Simulation summary

At the a learned potential, harmonic, on a structure that the potential relaxed and DFT didn't level, SrTc2N2 [P-3m1] (element: Tc) shows a ratio of the lowest phonon gap's upper edge to its lower (1 if there is no gap) by a learned potential of 1.86, a zero-point energy by a learned potential of 60.0 meV per atom, a vibrational entropy at 298 K by a learned potential of 105.5 J/(mol K), a mean frequency of Tc's vibrations by a learned potential of 199 cm⁻¹ and a root-mean-square displacement of Tc along one axis at 298 K by a learned potential of 0.054 Å.

According to PET-OMAD-S (machine-learned potential), Cd3STe2 [I-4m2] has a lowest optical phonon at the zone centre (negative if imaginary) of 31.64 cm⁻¹, a mean linear thermal expansion coefficient at 300 K of 4.062 10⁻⁶/K, a mean Grüneisen parameter at 300 K of 0.419, a heat capacity at constant pressure at 300 K of 144.42 J/(mol K) and an entropy at 298.15 K of 265.26 J/(mol K).